ZnHgSeS (R3m, no. 160) was studied in r2SCAN+rVV10, where its density of states effective mass for electrons equals 0.075 m_0, its electron effective density of states (Nc) at room temperature equals 5.1e+17 cm⁻³, its CB1–CB2 separation equals 1.97 eV, its m_h equals 0.61 m_0, its density of states effective mass of holes equals 1.4 m_0 and its N_v at room temperature equals 4.1e+19 cm⁻³.
Sr₃Tl₂I₈ (C2/m, no. 12) was studied in r2SCAN+rVV10, where its density of states effective mass for electrons equals 0.74 m_0, its electron effective density of states (Nc) at room temperature equals 1.6e+19 cm⁻³, its CB1–CB2 separation equals 0.13 eV, its m_h equals 2.9 m_0, its density of states effective mass of holes equals 4.2 m_0 and its N_v at room temperature equals 2.2e+20 cm⁻³.
Within r2SCAN+rVV10, Ca3Sn2S7 (Ima2) is found to have a density of states effective mass for electrons of 4.4 m_0, an electron effective density of states (Nc) at room temperature of 2.3e+20 cm⁻³, a CB1–CB2 separation of 0.00 eV, a m_h of 3.2 m_0, a density of states effective mass of holes of 3.9 m_0 and a N_v at room temperature of 1.9e+20 cm⁻³.
Within DFT-r2SCAN, Nd₄GeO₈ (Pnma, no. 62) is found to have a density of states effective mass for electrons of 0.51 m_0, an electron effective density of states (Nc) at room temperature of 9.2e+18 cm⁻³, a CB1–CB2 separation of 0.21 eV, a m_h of 2.3 m_0, a density of states effective mass of holes of 7.0 m_0 and a N_v at room temperature of 4.7e+20 cm⁻³.
Within DFT-r2SCAN, Ga₃BN₄ (Cm, no. 8) is found to have a density of states effective mass for electrons of 0.28 m_0, an electron effective density of states (Nc) at room temperature of 3.6e+18 cm⁻³, a CB1–CB2 separation of 1.43 eV, a m_h of 0.79 m_0, a density of states effective mass of holes of 1.1 m_0 and a N_v at room temperature of 3e+19 cm⁻³.
Within r2SCAN+rVV10, SrP (P-62m) is found to have a density of states effective mass for electrons of 0.52 m_0, an electron effective density of states (Nc) at room temperature of 9.3e+18 cm⁻³, a CB1–CB2 separation of 0.39 eV, a m_h of 0.67 m_0, a density of states effective mass of holes of 1.1 m_0 and a N_v at room temperature of 2.8e+19 cm⁻³.
sodium trimetaphosphate (NaPO₃) was studied in DFT-r2SCAN, where its density of states effective mass for electrons equals 0.54 m_0, its electron effective density of states (Nc) at room temperature equals 9.9e+18 cm⁻³, its CB1–CB2 separation equals 0.70 eV, its m_h equals 25 m_0, its density of states effective mass of holes equals 26 m_0 and its N_v at room temperature equals 3.3e+21 cm⁻³.
Within r2SCAN+rVV10, PdK₂Te₂ (Immm, no. 71) is found to have a density of states effective mass for electrons of 2.0 m_0, an electron effective density of states (Nc) at room temperature of 7.1e+19 cm⁻³, a CB1–CB2 separation of 2.60 eV, a m_h of 0.57 m_0, a density of states effective mass of holes of 2.1 m_0 and a N_v at room temperature of 7.7e+19 cm⁻³.
ReNaK₂Cs₂O₆ (C2/m, no. 12) was studied in DFT-r2SCAN, where its density of states effective mass for electrons equals 1.5 m_0, its electron effective density of states (Nc) at room temperature equals 4.5e+19 cm⁻³, its CB1–CB2 separation equals 0.47 eV, its m_h equals 8.4 m_0, its density of states effective mass of holes equals 15 m_0 and its N_v at room temperature equals 1.5e+21 cm⁻³.
Within DFT-r2SCAN, Ca2Al2SiO7 (P21) is found to have a density of states effective mass for electrons of 0.48 m_0, an electron effective density of states (Nc) at room temperature of 8.3e+18 cm⁻³, a CB1–CB2 separation of 1.59 eV, a m_h of 4.5 m_0, a density of states effective mass of holes of 4.7 m_0 and a N_v at room temperature of 2.6e+20 cm⁻³.
Within r2SCAN+U+rVV10, VSrRbCl₆ (P312, no. 149) is found to have a density of states effective mass for electrons of 5.3 m_0, an electron effective density of states (Nc) at room temperature of 3.1e+20 cm⁻³, a spacing of the two lowest conduction bands in the spin channel of the CBM of 1.48 eV, an energy of the opposite-spin conduction band minimum above the CBM of 1.22 eV, a m_h of 13 m_0 and a density of states effective mass of holes of 7.9 m_0.
Within r2SCAN+rVV10, CdKAsBr₆ (P312, no. 149) is found to have a density of states effective mass for electrons of 2.1 m_0, an electron effective density of states (Nc) at room temperature of 7.8e+19 cm⁻³, a CB1–CB2 separation of 0.27 eV, a m_h of 7.7 m_0, a density of states effective mass of holes of 14 m_0 and a N_v at room temperature of 1.3e+21 cm⁻³.